Computed values

- SnGeTe4 (P-3m1): r²SCAN+rVV10 unit cell volume 174.0 Å³, number of atoms in the cell 6
- HfPdPtAu intermetallic (F222): PET-OMAD-S (machine-learned potential) unit cell volume 260.1 Å³, number of formula units Z 4
- cesium silver oxide CsAg3O2 (P-3m1): DFT-r2SCAN unit cell volume 151.9 Å³, number of atoms in the cell 6
- hafnium titanium nickel silicide HfTiNi2Si2 (Cm): DFT-HSE06 unit cell volume 178.5 Å³, number of atoms in the cell 12